Calculated properties

## La4PN2Te2 (C2/m, No. 12)
r2SCAN+rVV10 results
heat of formation: -1.74 eV per atom

## Ag3TeSe (R32, No. 155)
r2SCAN results
bulk elastic modulus: 52 GPa

## K3Co2PaO6 (C2/m, No. 12)
r2SCAN+U results
heat of formation: -2.20 eV per atom

## Sr2GaSbO6 (I4/m), N on O's site, site 4e at 0 0 0.25
r2SCAN with HSE06 band edges results
emission FWHM at 300 K for hole capture in charge state -1: 0.61 eV

## Ir2ZnAl (Fm-3m, No. 225), (110) surface, 12.7 Å slab
PBEsol results
surface energy σ: 2.39 J/m²

## Sc2PBi (P63/mmc, No. 194), at p = 2 GPa
PBEsol results
lowest zone-centre optic mode frequency (negative when imaginary): 53.46 cm-1

## Li2NiMn(PO4)2 (P21/m)
r2SCAN+U results
me*[010]: 3.0 m_e

## ordered Ga0.5Al0.5F3 (R-3, No. 148), hydrogen interstitial (H_i)
DD-RSH-CAM results
remark: further charges may be stable
(+1/−1) defect level above the top of the valence band: 10.24 eV
(+1/−1) defect level below the bottom of the conduction band: 3.41 eV

## Cu3Ni4ZrO12 (Im-3)
r2SCAN+U results
unscreened Drude plasma frequency ħω_p: 1.67 eV
absorptance averaged over the solar spectrum in the opaque limit: 62 %
luminous transmittance T_lum for a 10 nm thin film: 64 %
interband ε2 averaged over 800–2500 nm: 13

## Ta2W (P-3m1, No. 164)
r2SCAN results
total DOS at the Fermi energy calculated with SOC: 0.99 per eV per atom
cohesive energy with SOC: 7.60 eV per atom

## K3Na2SnP3 (Cmce, No. 64), nickel atom occupying a tin lattice site (Ni_Sn), in the growth environment that most promotes this defect
r2SCAN+rVV10 with HSE06 band edges results
charge-state +3 formation energy (EF at the VB maximum): 0.95 eV
charge-state +2 formation energy (EF at the VB maximum): 0.82 eV
charge-state +1 formation energy (EF at the VB maximum): 1.18 eV
charge-state 0 formation energy (EF at the VB maximum): 1.82 eV
charge-state -1 formation energy (EF at the VB maximum): 2.77 eV
charge-state -2 formation energy (EF at the VB maximum): 4.60 eV

## BaSrLaWO6 (P-1, No. 2)
r2SCAN+U shifted to the HSE06 gap results
RI (long-wavelength limit): 2.19
electronic dielectric constant: 4.79
refractive index at 589 nm: 2.02
Δn (long-wavelength limit): 0.050
double refraction for 589 nm light: 0.152
optical absorption edge at 1 μm⁻¹ (direct transitions only): 1.60 eV